Calculated properties

rev-vdW-DF2 predicts that graphite (carbon) (P63/mmc, No. 194) has a cell volume V of 34.83 Å³ and a number of atoms in the cell of 4. r2SCAN+rVV10 gives RbBiIn2I6 (R3, No. 146) a cell volume V (hexagonal axes) of 1388 Å³ and a number of atoms in the cell of 30. r2SCAN-L predicts that CuCNSe (P63mc, No. 186) has a cell volume V (8 atoms) of 158.5 Å³. B3LYP predicts that barium metatantalate (BaTa2O6) (P-31m, No. 162) has a cell volume V (9 atoms) of 145.0 Å³ and a volume per atom of 16.11 Å³. r2SCAN meta-GGA gives V5InC2 (Immm, No. 71) a cell volume V (16 atoms) of 192.3 Å³ and a volume per atom of 12.02 Å³. DFT (PBEsol) predicts that VHI (P63/mmc, No. 194) has a cell volume V of 135.7 Å³, a number of formula units Z of 2 and a volume per atom of 22.61 Å³. r2SCAN meta-GGA predicts that Ba3Ga4O9 (R-3m) has a cell volume V (hexagonal axes) of 610.6 Å³ and a number of atoms in the cell of 48. DFT (PBEsol) predicts that CaCoO2 (P4/mmm, No. 123) has a cell volume V (4 atoms) of 44.90 Å³. SevenNet-0 (machine-learned potential) gives rhombohedral BiFeO3 (R3c) a cell volume V (hexagonal axes, 30 atoms) of 388.0 Å³. r2SCAN+D3(BJ) gives InGa3N2As2 (Cm, No. 8) a cell volume V of 282.3 Å³ and a number of formula units Z of 2. EAM (force field) gives TaAu2Cu (P4/mmm, No. 123) (remark: doubtful: it relaxed to a cell whose proportions differ from the given one's by over 8%) a cell volume V (4 atoms) of 65.72 Å³. r2SCAN meta-GGA predicts that Cr5B3 (I4/mcm, No. 140) has a cell volume V (Z = 4) of 288.6 Å³. DFT (PBEsol) gives LiMnZrS4 (Imma) a cell volume V (Z = 4) of 533.5 Å³. PET-OMat-S (machine-learned potential) predicts that SrLa2InN (P4/mmm, No. 123) has a cell volume V of 139.3 Å³, a number of atoms in the cell of 5 and a volume per atom of 27.86 Å³. HSE06 hybrid DFT predicts that silicon(IV) oxide (SiO2) (P21/c, No. 14) has a cell volume V of 364.6 Å³ and a number of atoms in the cell of 24. DFT (PBEsol) gives Pb2HfTiO6 (I4/m) a cell volume V (20 atoms) of 256.7 Å³ and a volume per atom of 12.83 Å³. PET-MAD-S 1.6+D3(BJ) (machine-learned potential) predicts that Sr3W2O9 (R-3m) has a cell volume V (hexagonal axes) of 532.2 Å³, a number of atoms in the cell of 42 and a volume per atom of 12.67 Å³. r2SCAN meta-GGA gives Nb2Rh2GaBi (I-42d, No. 122) a cell volume V of 459.8 Å³ and a number of formula units Z of 4. r2SCAN meta-GGA predicts that WPt2Zn (P4/mmm, No. 123) has a cell volume V (Z = 1) of 59.12 Å³. r2SCAN+SOC gives tungsten diboride (WB2) (Pmmn, No. 59) a cell volume V of 57.11 Å³ and a number of atoms in the cell of 6. DFT-LDA gives Zn2Al3 (R-3m, No. 166) a cell volume V (hexagonal axes, Z = 3) of 225.9 Å³. HSE06+D3 gives α-SnS (Pnma) a cell volume V (8 atoms) of 184.5 Å³ and a volume per atom of 23.06 Å³. OFR2 gives tantalum monophosphide (TaP) (Cmcm, No. 63) a cell volume V of 122.8 Å³, a number of atoms in the cell of 8 and a volume per atom of 15.35 Å³. r2SCAN+rVV10 gives Fe3(H2PO4)(PO4)(OH)5·H2O (Cm, No. 8) a cell volume V of 511.3 Å³, a number of atoms in the cell of 56 and a volume per atom of 9.130 Å³.